DFT results

compound; space group; case; theory; remark; result; expt.
Tl4In2Cr3Hf3Se16; P2; -; r2SCAN; -; "largest atomic magnetic moment 2.93 μ_B; magnetization 0.00 T; absolute spin polarisation at the Fermi level 0.00 %; E(lowest non-FM order) − E(FM) -5 meV per magnetic atom"; -
CaMgGa6; Pmm2; -; r2SCAN; -; density of states at the Fermi level 0.31 per eV per atom; -
Ag3La2Sr; No. 123; -; r2SCAN; -; "mean net atomic charge of Sr from Bader analysis 1.28 e; mean net atomic charge of La from Bader analysis 1.33 e; mean net atomic charge of Ag from Bader analysis -1.32 e"; -
AlSi3W2; No. 99; -; r2SCAN; -; B_0 217 GPa; -
Ag2NiPt5; No. 139; -; r2SCAN; -; "imaginary part of the dielectric constant due to interband transitions at 3 eV 11; imaginary part of the dielectric constant due to interband transitions at 5 eV 4.7"; -
Bi6O8S; R-3; -; WC; doubtful: it includes the strain energy of another functional's geometry; formation energy -1.14 eV atom⁻¹; -
O2Si; No. 63; -; r2SCAN shifted to the HSE06 gap; -; "static refractive index n(0) 1.37; electronic part of the relative permittivity (ε_el) 1.89; n(589 nm) 1.38; long-wavelength Δn 0.001; Δn(589 nm) 0.001; Abbe number (ν_d) 87"; "O2Si (phase not stated): electronic permittivity 2.3 (square of refractive index); O2Si (quartz (amethyst), P3121): size of the birefringence 0.009 (single crystal); O2Si (quartz, P3121): refractive index 1.544 (optical frequencies)"
RbSSe3; No. 2; -; r2SCAN+rVV10 shifted to the HSE06 gap; -; "theoretical E_onset − E_g 0.38 eV; direct absorption coefficient at 589 nm 13 per μm; ideal solar cell efficiency for a 0.5 μm thick absorber with direct absorption only 10.5 %"; -
Zn3NiS5; Pmn21; -; r2SCAN+rVV10; the magnetic order is undecided; net magnetic moment μ 0.00 μB per atom; -
Ba2FeS5Sb; No. 62; -; r2SCAN+rVV10; -; B_0 34 GPa; -
Al5Au4MgSm; No. 119; -; PBEsol; -; "mass density 8.63 g/cc; decomposition energy (negative if stable) 34 meV per atom; electronic DOS g(E_F) 0.35 per eV per atom"; -
BeCr2Si3; No. 151; -; r2SCAN; -; "mass density 4.86 g/cc; decomposition energy (negative if stable) 100 meV per atom; cohesive energy 4.30 eV atom⁻¹; electronic DOS g(E_F) 0.38 per eV per atom"; -
Pa2HfSnN4; P4/mmm; -; r2SCAN; -; "mass density 9.78 g/cc; cohesive energy 6.66 eV atom⁻¹; electronic DOS g(E_F) 0.285 per eV per atom"; -
MnO8P2V; No. 1; -; r2SCAN+U; -; "distance to the convex hull 17 meV per atom; mass density 3.36 g/cc"; -
Pa3Sb4; No. 220; -; r2SCAN+rVV10; -; "distance to the convex hull 0.0 meV per atom; cohesive energy 5.19 eV atom⁻¹; mass density 10.21 g/cc; formation enthalpy with spin-orbit coupling -0.677 eV atom⁻¹"; -
GaMg2Pd2; No. 15; -; r2SCAN; -; "Drude plasma frequency 4.75 eV; rms band velocity at the Fermi level 7.12 ×10⁵ m/s; λ × ρ_0 17.1 ×10⁻¹⁶ Ω m²; smallest intraband plasma frequency 3.77 eV; maximum plasma frequency 6.27 eV; ρ_0λ along the best axis 10.8 ×10⁻¹⁶ Ω m²"; -
C4MoTi3; No. 166; -; r2SCAN; -; "Ti 3d electron count per atom (filled states) 2.7; DOS-weighted average of E − E_F over occupied Ti 3d states -3.69 eV; Mo 4d electron count per atom (filled states) 4.9; C 2p electron count per atom (filled states) 3.3; DOS-weighted average of E − E_F over occupied C 2p states -3.89 eV"; -
AuFr2HO; No. 11; -; r2SCAN+rVV10; -; volume 30.0 Å³ per atom; -
Sc5SiS4; I4/m; -; r2SCAN; -; theoretical band gap 0.00 eV; -
AgLaO2; No. 194; evaluated at temperature T = 300 K; r2SCAN; -; "50% thermal conductivity accumulation frequency 40 cm^-1; 90% thermal conductivity accumulation frequency 125 cm^-1"; -
BeBr3Li; No. 11; -; HSE06; -; "theoretical minimum direct band gap 5.93 eV; theoretical band gap including spin-orbit coupling 5.79 eV"; -
ordered inverse spinel Mg2MnO4; -; -; r2SCAN+U; -; "average Bader volume per Mg atom 4.8 Å3; average Bader volume per Mn atom 6.6 Å3; average Bader volume per O atom 13.9 Å3"; -
BCsNa2O3; No. 59; -; r2SCAN; -; "Fröhlich coupling constant α for electrons 2.66; electron polaron binding energy 128 meV; polaron mass for electrons 0.74 m_0; valence-band Fröhlich constant 8.33; averaged LO-phonon energy E_LO 46 meV"; -
Pm-3m KMgF3(110) on R-3m Ba3V2O8(01-12); -; -; r2SCAN+rVV10 with HSE06 band edges; -; "valence-band offset (KMgF3 minus Ba3V2O8) -3.12 eV; conduction-band offset (KMgF3 minus Ba3V2O8) 1.33 eV"; -